According to DFT (PBEsol), rubidium potassium zirconium chloride (RbKZrCl$_6$) (I$\bar{4}$, #82) has a cell volume V (Z = 2) of 514.0 Å³.

According to DFT (PBEsol), intermetallic CoPdAgIn (Pmmm, #47) (remark: doubtful: it relaxed to a cell whose proportions differ from the given one's by over 8%) has a cell volume V (4 atoms) of 61.04 Å³.

According to SevenNet-l3i5+D3(BJ) (machine-learned potential), Cu$_2$Sb$_2$O$_2$SSe (P4mm, #99) has a cell volume V (8 atoms) of 124.1 Å³ and a volume per atom of 15.52 Å³.

At the DFT (PBEsol) level, Ca$_3$BAsO$_3$ (P6$_3$/mmc, #194) shows a cell volume V (16 atoms) of 265.2 Å³ and a volume per atom of 16.57 Å³.

According to PET-OMat-S (machine-learned potential), intermetallic Y$_2$AgGa (P4/mmm, #123) has a cell volume V of 94.20 Å³ and a number of formula units Z of 1.

According to MACE-MPA-0 (machine-learned potential), HfSi$_5$C$_6$ (P3m1, #156) has a cell volume V (Z = 1) of 138.0 Å³.

According to r2SCAN+rVV10, BiSnTe4 (P-3m1) has a cell volume V (Z = 2) of 404.8 Å³.

At the DFT-LDA level, thallium yttrium sulfide (TlYS$_2$) (R$\bar{3}$m, #166) shows a cell volume V (hexagonal axes) of 290.7 Å³, a number of atoms in the cell of 12 and a volume per atom of 24.23 Å³.